Within DFT-r2SCAN, the Zr$_{2}$Pd/AlN(000$\bar{1}$) contact is found to have a specific interfacial energy of 1.59 J m-2.